DFT results

Ir2AsPO8 (Imm2, No. 44) / r²SCAN+rVV10 (remark: doubtful: it includes the strain energy of another functional's geometry) / energy of mixing from IrAsO4 and IrPO4 in the I41md structure: 8.470 meV/atom
amorphous 52HfO2·19SrO·18SiO2·11ZrO2 / r²SCAN+rVV10 (remark: a learned potential made the glass) / Cahill-Pohl minimum thermal conductivity at 300 K: 0.83 W/(m K) / Cahill-Pohl minimum thermal conductivity at high temperature: 0.91 W/(m K) / longitudinal speed of sound: 4.60 km/s / transverse speed of sound: 2.38 km/s
Y(CO3)F (P-62m, No. 189) / r²SCAN (remark: has imaginary modes) / most imaginary phonon frequency: -109 cm-1 / highest phonon frequency: 1637 cm-1 / highest longitudinal phonon frequency at gamma: 1631 cm-1
SrMoNiP2 (I-4m2, No. 119), (100) slab, 3.9 Å film / PBEsol+SOC / surface energy: 1.4 J/m²